DFT results

Zr$_2$Mn$_3$Al intermetallic (space group P6$_3$/mmc) | r²SCAN | absorptive part of the interband relative permittivity at 0.5 eV: 65 | absorptive part of the interband relative permittivity at 0.75 eV: 49 | absorptive part of the interband relative permittivity at 1 eV: 39 | absorptive part of the interband relative permittivity at 1.25 eV: 34 | absorptive part of the interband relative permittivity at 1.5 eV: 32 | absorptive part of the interband relative permittivity at 2 eV: 22
Hf$_2$Ni intermetallic (space group I4/mcm) | r²SCAN | absorptive part of the interband relative permittivity at 0.5 eV: 136 | absorptive part of the interband relative permittivity at 0.75 eV: 92 | absorptive part of the interband relative permittivity at 1 eV: 62 | absorptive part of the interband relative permittivity at 1.25 eV: 43 | absorptive part of the interband relative permittivity at 1.5 eV: 32 | absorptive part of the interband relative permittivity at 2 eV: 20
Sc$_8$As$_3$PS$_4$ (space group R-3m) | r²SCAN | absorptive part of the interband relative permittivity at 0.5 eV: 4.4 | absorptive part of the interband relative permittivity at 0.75 eV: 2.4 | absorptive part of the interband relative permittivity at 1 eV: 1.4 | absorptive part of the interband relative permittivity at 1.25 eV: 1.1 | absorptive part of the interband relative permittivity at 1.5 eV: 2.2 | absorptive part of the interband relative permittivity at 2 eV: 4.9
La2Pt8Ge (space group Amm2) | r²SCAN | absorptive part of the interband relative permittivity at 3 eV: 14 | absorptive part of the interband relative permittivity at 5 eV: 7.2
VMoCo$_6$ intermetallic (space group P-6m2) | r²SCAN | absorptive part of the interband relative permittivity at 3 eV: 28 | absorptive part of the interband relative permittivity at 5 eV: 7.5
Zr$_2$FeNi$_3$ intermetallic (space group R-3m) | r²SCAN | absorptive part of the interband relative permittivity at 3 eV: 18 | absorptive part of the interband relative permittivity at 5 eV: 8.1
Ca$_3$Zn$_2$Ga intermetallic (space group P4/mmm) | r²SCAN | absorptive part of the interband relative permittivity at 0.5 eV: 65 | absorptive part of the interband relative permittivity at 0.75 eV: 30 | absorptive part of the interband relative permittivity at 1 eV: 13 | absorptive part of the interband relative permittivity at 1.25 eV: 8.7 | absorptive part of the interband relative permittivity at 1.5 eV: 8.0 | absorptive part of the interband relative permittivity at 2 eV: 9.1
HfZrFeNi (space group F-43m) | r²SCAN | absorptive part of the interband relative permittivity at 0.5 eV: 62 | absorptive part of the interband relative permittivity at 0.75 eV: 42 | absorptive part of the interband relative permittivity at 1 eV: 34 | absorptive part of the interband relative permittivity at 1.25 eV: 23 | absorptive part of the interband relative permittivity at 1.5 eV: 17 | absorptive part of the interband relative permittivity at 2 eV: 18
AgSn4 (space group P4/nbm) | r²SCAN | absorptive part of the interband relative permittivity at 3 eV: 13 | absorptive part of the interband relative permittivity at 5 eV: 2.9
Pd$_4$Au$_3$Bi$_2$ intermetallic (space group C2/m) | r²SCAN | absorptive part of the interband relative permittivity at 3 eV: 13 | absorptive part of the interband relative permittivity at 5 eV: 7.2
Ca$_2$IrZn intermetallic (space group Amm2) | r²SCAN | absorptive part of the interband relative permittivity at 0.5 eV: 18 | absorptive part of the interband relative permittivity at 0.75 eV: 17 | absorptive part of the interband relative permittivity at 1 eV: 32 | absorptive part of the interband relative permittivity at 1.25 eV: 24 | absorptive part of the interband relative permittivity at 1.5 eV: 20 | absorptive part of the interband relative permittivity at 2 eV: 14
DyPtBi (space group F-43m) | r²SCAN | absorptive part of the interband relative permittivity at 3 eV: 14 | absorptive part of the interband relative permittivity at 5 eV: 11
La$_3$RhPt$_2$In$_3$ intermetallic (space group P-62m) | r²SCAN | absorptive part of the interband relative permittivity at 0.5 eV: 75 | absorptive part of the interband relative permittivity at 0.75 eV: 34 | absorptive part of the interband relative permittivity at 1 eV: 24 | absorptive part of the interband relative permittivity at 1.25 eV: 21 | absorptive part of the interband relative permittivity at 1.5 eV: 18 | absorptive part of the interband relative permittivity at 2 eV: 17
Sc$_3$Cu$_4$Sn$_2$Si$_2$ (scandium copper tin silicide) (space group Immm) | r²SCAN | absorptive part of the interband relative permittivity at 0.5 eV: 30 | absorptive part of the interband relative permittivity at 0.75 eV: 25 | absorptive part of the interband relative permittivity at 1 eV: 19 | absorptive part of the interband relative permittivity at 1.25 eV: 17 | absorptive part of the interband relative permittivity at 1.5 eV: 19 | absorptive part of the interband relative permittivity at 2 eV: 21
Y$_4$RhCu$_3$ intermetallic (space group Pmm2) | r²SCAN | absorptive part of the interband relative permittivity at 3 eV: 9.0 | absorptive part of the interband relative permittivity at 5 eV: 5.2
Ca$_3$Au$_4$ intermetallic (space group R-3) | r²SCAN | absorptive part of the interband relative permittivity at 3 eV: 6.0 | absorptive part of the interband relative permittivity at 5 eV: 4.8